Simulation summary

[GGA-PBE] CaHfMoO₆ (space group F4̄3m): cell volume V = 501.1 Å³, number of formula units Z = 4
[r²SCAN] ScHf₂N₃ (space group P3̄m1): cell volume V (6 atoms) = 69.06 Å³
[r²SCAN+U] K3MoO5 (space group P3m1): cell volume V (Z = 2) = 341.8 Å³
[SevenNet-0 (machine-learned potential)] BaSc₂HfO₆ (space group I4̄2m): cell volume V = 261.6 Å³, number of atoms in the cell = 20, volume per atom = 13.08 Å³
[PET-OMAD-S+D3(BJ) (machine-learned potential)] Ca₄Si₂Se₇S (space group Pm): cell volume V (14 atoms) = 325.1 Å³
[r²SCAN+U] Cd₂FeSbO₆ (space group R3): cell volume V (hexagonal axes, 30 atoms) = 371.4 Å³
[r²SCAN] NaYb(BH4)4 (space group C2/c): cell volume V = 889.7 Å³, number of formula units Z = 4
[r²SCAN] tetragonal HfO₂: cell volume V = 66.56 Å³, number of atoms in the cell = 6
[r²SCAN] B₃N₂P (space group I4̄m2): cell volume V (12 atoms) = 92.00 Å³
[r²SCAN-L] MgSnP₂O₈ (space group C2/m): cell volume V (24 atoms) = 272.7 Å³
[HSE] MgZn₃In₄As₄Se₄ (space group R3m): cell volume V (hexagonal axes) = 1268 Å³, number of formula units Z = 3, volume per atom = 26.41 Å³
[LDA] Ca₆Ge₂SO (space group C2/m): cell volume V (Z = 2) = 466.5 Å³, volume per atom = 23.33 Å³
[MS1] InScN2 (space group I-42d): cell volume V = 244.6 Å³, number of formula units Z = 4
[r²SCAN] SrPtP (space group P6̄m2): cell volume V (3 atoms) = 65.94 Å³
[r²SCAN+U] Cu2O(SeO3) (space group P21/c): cell volume V = 353.4 Å³, number of atoms in the cell = 28
[GGA-PBE] Ba2MgF6 (space group P-3m1): cell volume V = 155.8 Å³, number of formula units Z = 1, volume per atom = 17.31 Å³
[HSE] NaMg2InSe4 (space group I-42m): cell volume V (16 atoms) = 454.5 Å³, volume per atom = 28.41 Å³
[r²SCAN] Al3BNP3 (space group P1): cell volume V (Z = 1) = 124.7 Å³, volume per atom = 15.58 Å³
[HISS] CuNiGe₃O₈ (space group Cm): cell volume V (26 atoms) = 262.1 Å³
[r²SCAN] LaSnF7 (space group P21/c): cell volume V = 591.5 Å³, number of formula units Z = 4
[r²SCAN] U₂PN₂ (space group I4/mmm): cell volume V (Z = 2) = 165.7 Å³
[r²SCAN] AuIn₂ (space group I4/mcm): cell volume V = 266.4 Å³, number of formula units Z = 4
[SevenNet-l3i5 (machine-learned potential)] Zr₃Ti₃In₂C₂ (space group P4mm): cell volume V = 172.9 Å³, number of atoms in the cell = 10
[GGA-PBEsol] YF3 (space group Fm-3m): cell volume V = 166.1 Å³, number of formula units Z = 4